{"compound": "cubic VMn2Ge", "space_group": "Fm-3m, cubic", "system": "(110) surface plane", "method": "DFT-r2SCAN", "surface energy [J/m2]": 1.49}
{"compound": "orthorhombic Pd5Mg6As", "space_group": "Immm, orthorhombic", "method": "DFT-r2SCAN", "unscreened plasma energy of free electrons [eV]": 4.65, "least unscreened plasma energy over polarisations [eV]": 4.37, "lowest plasmon [eV]": 13.95, "plasmonic quality −ε1/ε2 at 633 nm": 0.66, "sunlight absorbed by an opaque piece [%]": 30, "daylight through a 10 nm film [%]": 28}
{"compound": "monoclinic NpCa2Tl3Te6", "space_group": "C2/m, monoclinic", "method": "r2SCAN+rVV10", "volume [Å³/atom]": 34.3}
{"compound": "half-Heusler CoNbSb", "space_group": "F-43m, cubic", "method": "DFT-PBEsol", "shear modulus [GPa]": 66, "Young's modulus [GPa]": 176}
{"compound": "In2Ga2S5Se", "space_group": "C2", "method": "DFT-HSE06", "remark": "doubtful: the cell isn't fully relaxed", "calculated band gap [eV]": 1.01}
{"compound": "cubic PtNi4W", "space_group": "F-43m, cubic", "method": "DFT-r2SCAN", "log moment slope with log volume": 3.63, "hydrostatic bulk modulus [GPa]": 275}
{"compound": "CdB2SiO6", "space_group": "R-3", "method": "DFT-PBEsol", "elastic Debye temperature [K]": 663.0}
{"compound": "cubic Ni12Fe17", "space_group": "I-43m, cubic", "method": "DFT-r2SCAN", "electrons per atom (filled shells, Fe 3d)": 6.7, "band centre from the Fermi level (filled shells, Fe 3d) [eV]": -3.03, "electrons per atom (filled shells, Ni 3d)": 8.8, "band centre from the Fermi level (filled shells, Ni 3d) [eV]": -2.68}
{"compound": "crystalline MoYC2 deposited on amorphous ZrO2", "method": "r2SCAN with HSE06 band edges", "remark": "a learned potential made the glass; doubtful", "hole barrier [eV]": 4.305}
{"compound": "trigonal Lu2CI2", "space_group": "P-3m1, trigonal", "method": "r2SCAN+rVV10", "energy above hull [meV/atom]": 0.0, "cohesive energy [eV/atom]": 5.13, "density [g/cm³]": 8.11, "formation energy with spin-orbit coupling [eV/atom]": -1.159}
{"compound": "triclinic Na2HPO4·H2O", "space_group": "P-1, triclinic", "method": "DFT-r2SCAN", "formation energy [eV/atom]": -1.87}
{"compound": "hexagonal Pt2La", "space_group": "P6/mmm, hexagonal", "method": "DFT-r2SCAN", "mean Bader basin volume (La) [Å³]": 20.6, "mean Bader basin volume (Pt) [Å³]": 24.2}
{"compound": "Ba2F5", "space_group": "Ibam", "method": "DFT-r2SCAN", "nearest neighbours (F–F) [Å]": 2.46, "nearest neighbours (Ba–F) [Å]": 2.61}
{"compound": "tetragonal MnMg30CuO32", "space_group": "P4/mmm, tetragonal", "method": "r2SCAN+U", "electrons per atom (filled shells, Cu 3d)": 9.4, "band centre from the valence band top (filled shells, Cu 3d) [eV]": -2.24, "electrons per atom (filled shells, Mn 3d)": 5.2, "band centre from the valence band top (filled shells, Mn 3d) [eV]": -3.02, "electrons per atom (filled shells, O 2p)": 5.5, "band centre from the valence band top (filled shells, O 2p) [eV]": -3.73}
{"compound": "monoclinic Th2NaK3O6", "space_group": "C2/c, monoclinic", "system": "F_O defect, 8f position, fractional coordinates 0.15, 0.27, 0.65, synthesis conditions most favouring the defect", "method": "r2SCAN with HSE06 band edges", "remark": "further charges may be stable", "formation energy with Fermi level in mid gap [eV]": 0.20}
{"compound": "cubic Ni4MnMg", "space_group": "F-43m, cubic", "method": "DFT-r2SCAN", "site moments (Mg) [μB]": -0.05, "site moments (Mn) [μB]": 4.01, "site moments (Ni) [μB]": 0.58}
{"compound": "monoclinic KH4C2PO6", "space_group": "P21, monoclinic", "method": "DFT-r2SCAN", "vibrational free energy (50 K) [meV/atom]": 161, "vibrational free energy (100 K) [meV/atom]": 159, "vibrational free energy (200 K) [meV/atom]": 151, "vibrational free energy (298 K) [meV/atom]": 138, "vibrational free energy (600 K) [meV/atom]": 75, "vibrational free energy (1000 K) [meV/atom]": -50}
{"compound": "ScFe10Si2", "space_group": "Immm", "method": "DFT-r2SCAN", "elongation of the equilibrium shape": 1.011, "flatness of the equilibrium shape": 1.02, "share of the equilibrium shape on its main form of face [%]": 16, "mean surface energy of the equilibrium shape [J/m²]": 2.21, "formation energy of a 5 nm particle [eV per atom]": 0.022, "sphericity of the equilibrium shape": 0.97}
{"compound": "rhombohedral TlNaO2", "space_group": "R-3m, rhombohedral", "system": "temperature: 600, bands: hse06, doping: 21", "method": "Boltzmann transport with scattering in proportion to the density of states (r2SCAN's bands fitted to HSE06's, with spin-orbit coupling)", "Seebeck coefficient with 10²¹ holes per cm³ at 600 K, with scattering in proportion to the density of states [μV/K]": 144}
{"compound": "PtS2", "space_group": "P-3m1", "system": "temperature: 600, bands: hse06, carriers: holes, doping: 19", "method": "perturbation theory (r2SCAN)", "electronic permittivity, as AMSET was given it": 14.9}
{"compound": "tetragonal RuSrO3", "space_group": "I4/mcm, tetragonal", "system": "dilute solid solution of cobalt", "method": "DFT-r2SCAN", "remark": "it replaces Ru", "heat of solution at saturation [eV]": -0.17, "change of volume [Å³ per solute atom]": -1.1, "solute moment [μB]": 2.6}
{"compound": "hexagonal GaCdGd", "space_group": "P-62m, hexagonal", "method": "DFT-r2SCAN", "plasma frequency [eV]": 1.14, "rms Fermi velocity [×10⁵ m/s]": 3.02, "resistivity times mean free path [×10⁻¹⁶ Ω m²]": 123, "lowest plasma frequency [eV]": 0.74, "highest plasma frequency [eV]": 1.67, "resistivity times mean free path along best axis [×10⁻¹⁶ Ω m²]": 62.7}
{"compound": "hexagonal TlKS2", "space_group": "P-6m2, hexagonal", "method": "DFT-HSE06", "calculated band gap [eV]": 2.16}
{"compound": "BaNb2O6", "space_group": "C2/m", "method": "DFT-PBEsol", "mean electronic relative permittivity": 4.224, "long-wavelength refractive index (mean over directions)": 2.055}
{"compound": "Sc16O15", "space_group": "R-3m", "method": "DFT-r2SCAN", "formation energy [eV/atom]": -3.02}
{"compound": "monoclinic BiAl2Rb2AsH2", "space_group": "Pm, monoclinic", "system": "-2.4% axial strain in the [010] direction", "method": "DFT-r2SCAN", "remark": "doubtful", "hole mass (harmonic mean over directions) [m_e]": 0.254}
{"compound": "monoclinic NbAlO4", "space_group": "P2/c, monoclinic", "system": "ε_biax = -2% in the (100) plane", "method": "G0W0+BSE", "binding energy of the lowest direct exciton [eV]": 0.669, "energy of the lowest bright exciton [eV]": 4.620, "refractive index at 589 nm with excitons": 2.276}
{"compound": "BaCa7", "space_group": "Fm-3m", "method": "DFT-r2SCAN", "formation energy [eV/atom]": 0.02}
{"compound": "film of In4Sn3O12(01-1) on ZrS2(0001)", "method": "r2SCAN+rVV10", "work of separation [J/m²]": 0.718, "shortest distance across [Å]": 1.94, "interface dipole [eV]": 0.133}
{"compound": "film of AlO2H(100) on ZnCN2(100)", "method": "r2SCAN+rVV10", "work of separation [J/m²]": 0.554, "shortest distance across [Å]": 1.85, "interface dipole [eV]": -1.66}
{"compound": "monoclinic ThGaBaN3", "space_group": "P21/m, monoclinic", "method": "DFT-r2SCAN", "electron mass (along b) [m_e]": 0.27, "electron mass (at 18° from [101]) [m_e]": 0.32, "electron mass (at 17° from [10−1]) [m_e]": 0.67}
{"compound": "monoclinic BiCoSc4", "space_group": "C2/c, monoclinic", "method": "DFT-r2SCAN", "electrons per atom (filled shells, Bi 6p)": 4.1, "band centre from the Fermi level (filled shells, Bi 6p) [eV]": -3.23}